Computed values

When magnesium telluromolybdate in P21212 is calculated with r2SCAN+U, scaled to measurement, the r²SCAN+U emission energy Eem of Mn²⁺ is 1.87 eV.